DFT results

formula, symmetry, theory, remark, result
monoclinic CdS6Sn5, #12, revTPSS, doubtful: it includes the strain energy of another functional's geometry, formation energy -0.5 eV per atom
tetragonal Bi2OS2, #129, AMSET (on r²SCAN's bands), -, mobility of electrons in the photodiode 123.8 cm²/(V s); mobility of holes in the photodiode 107.8 cm²/(V s)